First-principles data

| crystal | case | method | lowest energy found relative to the nearest pair (charge -1, 4.7 Å apart) [eV] |
|---|---|---|---|
| gallium arsenide (GaAs) | pair made of substitutional indium on the gallium site and substitutional silicon on the arsenic site (In_Ga–Si_As) | r²SCAN | -0.10 |